Computed values

With r2SCAN, we obtain for orthorhombic Na3Co2NiGeAs2 (space group Pmmn) (NSP calculation) a volume per atom of 17.5 Å³ per atom. Calculations on tetragonal YCu2O4 (space group I4_1/a) with PBEsol yield a formation enthalpy of -1.77 eV atom⁻¹. Calculations on tetragonal Ta2NbRu (space group P4/mmm) with LDA yield a volume per atom of 16.0 Å³ per atom. Calculations on triclinic CuNpF6 (space group P-1) with r2SCAN+U yield a minimum Cu–F interatomic distance of 1.92 Å and a minimum Np–F interatomic distance of 2.12 Å. Calculations on the (101) surface plane of tetragonal Ta4Nb5In (space group P4/mmm) (TaNb termination above TaNb and NbIn) with r2SCAN yield an outward displacement of the outermost Nb atoms relative to the slab centre of -0.32 Å and an outward displacement of the outermost Ta atoms relative to the slab centre of -0.36 Å. With r2SCAN, we obtain for tetragonal Ti2VGe2 (space group P4/mbm) a shortest Ge–Ge distance of 2.51 Å, a minimum Ti–Ge interatomic distance of 2.55 Å and a minimum V–Ge interatomic distance of 2.57 Å. Calculations on RbHS (space group P21/m) with PBEsol yield a wavenumber of the lowest-lying optical phonon at the Brillouin zone centre (negative if imaginary) of 29.78 cm^-1, an ε_∞ (isotropic average) of 2.915 and a long-wavelength refractive index n_∞ averaged over polarisation directions of 1.707. With r2SCAN, we obtain for FeGa2Si (space group P63/mmc) (-2.4% biaxial strain in the (0001) plane) a lattice strain perpendicular to the (0001) planes of 1.391 %.